Simulation summary

Formula & Symmetry & Theory & D$_{calc}$ [g/cc] & Formation energy ΔE$_{cp}$ relative to the most competing phases [meV/atom] & Atomization energy per atom [eV/atom] & DOS at E$_F$ [per eV per atom] \\
\hline
W2Te3 & P-31c & r²SCAN+rVV10 & 9.15 & 200 & 4.76 & 0.65 \\
MnCo$_3$ & P6$_3$/mmc, #194 & r2SCAN & 8.34 & 208 & 4.27 & 0.87 \\